First-principles data

## Zn2Ag3Mg2 [C2/m, no. 12]
DFT (r2SCAN) results
Re(ε) at 633 nm: -11
optical dielectric constant (imaginary part, 633 nm): 17